Calculated properties

When Y8Ge5Sb in I-4 is calculated with r2SCAN, the states at Fermi level with spin-orbit coupling is 0.57 per eV per atom.
We ran r2SCAN on Cr3W in P4/mmm and found that its permittivity at 633 nm (ε1) is 16 and its permittivity at 633 nm (ε2) is 36.